Within r2SCAN meta-GGA, sodium tin trichloride (NaSnCl3) [R3c] is found to have a shear elastic modulus of 4.1 GPa and a modulus of elasticity of 10.6 GPa.

KBaAg2Te4 (potassium barium silver telluride) [P4mm] was studied in r²SCAN+rVV10, where its shear elastic modulus equals 16 GPa and its modulus of elasticity equals 42 GPa.

UNbO4Cl2 [P-1] was studied in r²SCAN+rVV10, where its shear elastic modulus equals 24 GPa and its modulus of elasticity equals 59 GPa.

Mg3Pd intermetallic [P63/mmc] was studied in r2SCAN meta-GGA, where its shear elastic modulus equals 19 GPa and its modulus of elasticity equals 53 GPa.

Within r²SCAN+rVV10, In2Te2Se [Imm2] is found to have a shear elastic modulus of 14 GPa and a modulus of elasticity of 36 GPa.

Within GGA-PBE, Ho3Al11 intermetallic [Immm] is found to have a shear elastic modulus of 33.7 GPa and a modulus of elasticity of 88 GPa.

Within r2SCAN meta-GGA, Li7Cd4Al2P7 (lithium cadmium aluminum phosphide) [P1] is found to have a shear elastic modulus of 43 GPa and a modulus of elasticity of 103 GPa.

Ba3SnO (barium tin oxide) [I4/mcm] was studied in r2SCAN meta-GGA, where its shear elastic modulus equals 26 GPa and its modulus of elasticity equals 63 GPa.

LiNb3O2N2 [P63/mmc] was studied in r2SCAN meta-GGA, where its shear elastic modulus equals 135 GPa and its modulus of elasticity equals 337 GPa.

Be2As2O7 [Cm] was studied in r²SCAN+rVV10, where its shear elastic modulus equals 56 GPa and its modulus of elasticity equals 143 GPa.

Within r2SCAN meta-GGA, Li5TaO5 (lithium tantalum oxide) [C2/m] is found to have a shear elastic modulus of 75.2 GPa and a modulus of elasticity of 184 GPa.

LiLaTiO4 (lithium lanthanum titanium oxide) [P4/nmm] was studied in r²SCAN+rVV10, where its shear elastic modulus equals 59 GPa and its modulus of elasticity equals 154 GPa.

TiCu intermetallic [Pmma] was studied in GGA-PBE, where its shear elastic modulus equals 41 GPa and its modulus of elasticity equals 111 GPa. Experimentally, TiCu (amorphous) has a Young's modulus of 96.7 GPa (293 K).

Within GGA-PBE, ErRh3B2 (erbium rhodium boride) [P6/mmm] is found to have a shear elastic modulus of 110 GPa and a modulus of elasticity of 281 GPa.

Within GGA-PBE, tantalum arsenide (TaAs) [I41md] is found to have a shear elastic modulus of 95.8 GPa and a modulus of elasticity of 243 GPa.

Within r2SCAN meta-GGA, ReO(PO4) [P-1] is found to have a shear elastic modulus of 40 GPa and a modulus of elasticity of 103 GPa.

trigonal lithium hexafluorozirconate was studied in r2SCAN meta-GGA, where its shear elastic modulus equals 41 GPa and its modulus of elasticity equals 103 GPa.

SrAlGe [P-6m2] was studied in r2SCAN meta-GGA, where its shear elastic modulus equals 39 GPa and its modulus of elasticity equals 94 GPa.

BiReO4 [Cmcm] was studied in r2SCAN meta-GGA, where its shear elastic modulus equals 69 GPa and its modulus of elasticity equals 180 GPa.

Ni2AuSn2Sb2 (nickel gold tin antimonide) [R-3m] was studied in r2SCAN meta-GGA, where its shear elastic modulus equals 28 GPa and its modulus of elasticity equals 77 GPa.

CeReC2 [Pnma] was studied in r2SCAN meta-GGA, where its shear elastic modulus equals 101 GPa and its modulus of elasticity equals 261 GPa.

AgAuHgP2 [Cmcm] was studied in r²SCAN+rVV10, where its shear elastic modulus equals 21 GPa and its modulus of elasticity equals 58 GPa.

Within r2SCAN meta-GGA, YCo [Pm-3m] (no spin) is found to have a shear elastic modulus of 47 GPa and a modulus of elasticity of 122 GPa.

Within r²SCAN+rVV10, NaTlZn2F6 (sodium thallium zinc fluoride) [P4/mmm] is found to have a shear elastic modulus of 33 GPa and a modulus of elasticity of 88 GPa.

K2NaInBi2 [Pmc21] was studied in r²SCAN+rVV10, where its shear elastic modulus equals 15 GPa and its modulus of elasticity equals 36 GPa.

TbRhSb (terbium rhodium antimonide) [P63mc] was studied in r2SCAN meta-GGA, where its shear elastic modulus equals 42.6 GPa and its modulus of elasticity equals 113 GPa.

Within r2SCAN meta-GGA, cubic perovskite lanthanum titanium trioxide is found to have a shear elastic modulus of 71 GPa and a modulus of elasticity of 190 GPa.

Within r²SCAN+rVV10, HgZnTe2 (mercury zinc telluride) [I-42d] is found to have a shear elastic modulus of 19 GPa and a modulus of elasticity of 50 GPa.

strontium tungstate (SrWO4) [I41/amd] was studied in r2SCAN meta-GGA, where its shear elastic modulus equals 23.2 GPa and its modulus of elasticity equals 62 GPa.

Gd2Mn2I (gadolinium manganese iodide) [P-6m2] was studied in r²SCAN+rVV10, where its shear elastic modulus equals 28.7 GPa and its modulus of elasticity equals 71.2 GPa.

Si2CNF [Pca21] was studied in r²SCAN+rVV10, where its shear elastic modulus equals 55 GPa and its modulus of elasticity equals 132 GPa.

K2La2Ti3O10 [I4/mmm] was studied in r2SCAN meta-GGA, where its shear elastic modulus equals 60 GPa and its modulus of elasticity equals 154 GPa.